DFT results

SevenNet-0 (machine-learned potential) gives CdTi2SnO6 [R3] a cell volume V (hexagonal axes, 30 atoms) of 390.2 Å³ and a volume per atom of 13.01 Å³.
r2SCAN-L gives TiN [R3m] a cell volume V (hexagonal axes) of 115.9 Å³ and a number of atoms in the cell of 12.
N12 gives Sc2InYN4 [P2/m] a cell volume (Z = 1) of 97.19 Å³.
PET-OMAD-S (machine-learned potential) predicts that Ta2PdRh3Al2 [I4mm] has a volume of the conventional unit cell (Z = 2) of 230.3 Å³.
PBE gives Lu2V17C3 [R-3m] a cell volume (hexagonal axes, 66 atoms) of 928.6 Å³.
PET-OMAD-S (machine-learned potential) gives RhCoAl2 [Fm-3m] a conventional cell volume of 195.8 Å³ and a number of formula units Z of 4.
r2SCAN+rVV10 predicts that CuC [Cmcm] has a unit-cell volume of 84.40 Å³ and a number of formula units Z of 4.
PBEsol gives In2Al3Ga3P6Sb2 [Cm] a volume of the unit cell of 754.0 Å³ and a number of formula units Z of 2.